Q: What does r2SCAN meta-GGA give for orthorhombic AlB3P2Sb2 (Cmm2)?
A: The volume is 17.0 Å³ per atom.

Q: What does r2SCAN+D3(BJ) give for monoclinic K2Na2SnO4 (C2/m)?
A: The volume is 15.6 Å³ per atom.